a tetragonal ZrSiSe(001)/orthorhombic SrCO3(101) stack was studied in r²SCAN+rVV10, where its shortest distance across equals 3.01 Å and its interface dipole equals 0.25 eV. Within r²SCAN+rVV10, P6/mmm SrPd5(10-10) on I-42m Cu2ZnGeSe4(001) is found to have a shortest distance across of 2.47 Å and an interface dipole of 0.74 eV. a cubic MgAu(111)/pyrite-type RuTe2(111) stack, fit 3 was studied in r²SCAN+rVV10, where its shortest distance across equals 2.80 Å and its interface dipole equals -1.21 eV. Within r²SCAN+rVV10, P-3m1 MgO2H2(0001) on P3221 SiO2(10-10) is found to have a shortest distance across of 1.44 Å. a hexagonal Ti2AlC(0001)/zircon-type YVO4(110) stack was studied in r²SCAN+rVV10, where its shortest distance across equals 2.04 Å and its interface dipole equals -0.05 eV. Within r²SCAN+rVV10, a cubic MgAl2O4(100)/orthorhombic CaNb2O4(100) stack, fit 2 is found to have a shortest distance across of 2.01 Å. Within r²SCAN+rVV10, P41212 SiO2(100) on Ia-3 Sc2O3(110) is found to have a shortest distance across of 1.63 Å. Within r²SCAN+rVV10, a hexagonal AlB2(0001)/4H SiC(10-10) stack is found to have a shortest distance across of 1.65 Å and an interface dipole of 0.920 eV. a fcc Pd(100)/hexagonal Nb3Te4(10-10) stack was studied in r²SCAN+rVV10, where its shortest distance across equals 2.46 Å. Within r²SCAN+rVV10, a hexagonal Ti2AlC(0001)/hexagonal BN(0001) stack is found to have a shortest distance across of 2.19 Å and an interface dipole of 1.81 eV. Within r²SCAN+rVV10, Fm-3m Ag(100) on Cmcm DyCl3(010) is found to have a shortest distance across of 2.84 Å and an interface dipole of 0.46 eV. Within r²SCAN+rVV10, a L12 Ni3Si(111)/ilmenite-type CaSnO3(0001) stack is found to have a shortest distance across of 2.80 Å and an interface dipole of 1.76 eV.